First-principles data

We ran PBEsol on Ba6Cr3O14 in P3 and found that its unit cell volume is 381.6 Å³, its number of formula units Z is 1 and its volume per atom is 16.59 Å³.

When CoPdSi4 in R-3m, rhombohedral is calculated with MACE-MPA-0 (machine-learned potential), the unit cell volume (hexagonal axes) is 523.3 Å³ and the number of atoms in the cell is 36.

We ran r2SCAN+rVV10 on nickel monoaluminide (NiAl) in P-3m1, trigonal and found that its unit cell volume is 50.00 Å³ and its number of formula units Z is 2.

When Fe2PtNi in Pmmm, orthorhombic is calculated with PBEsol, the unit cell volume is 48.59 Å³, the number of atoms in the cell is 4 and the volume per atom is 12.15 Å³.

When NaLa3ZnO6 in R-3c, rhombohedral is calculated with r2SCANh, the unit cell volume (hexagonal axes) is 896.3 Å³ and the number of formula units Z is 6.

When Y3ScGeBiS2 in Pm, monoclinic is calculated with HSE06, the unit cell volume (8 atoms) is 190.8 Å³.

When TiO2 in Fd-3m is calculated with r2SCAN, the unit cell volume is 583.4 Å³ and the number of formula units Z is 8.

When HfTiW2C3 in Cm is calculated with PET-OMat-S (machine-learned potential), the unit cell volume (14 atoms) is 169.0 Å³.

When PdInBi in P63mc is calculated with HSE06, the unit cell volume (Z = 2) is 145.5 Å³.

We ran r2SCAN+rVV10 on bismuth oxyiodate (BiO(IO3)) in Pca21, orthorhombic and found that its unit cell volume is 353.0 Å³ and its number of formula units Z is 4.

When Mo6RuNi in Pm-3, cubic is calculated with PBEsol, the unit cell volume (8 atoms) is 116.8 Å³.

When In2TaO5 in P-1, triclinic is calculated with r2SCAN, the unit cell volume is 443.2 Å³, the number of formula units Z is 4 and the volume per atom is 13.85 Å³.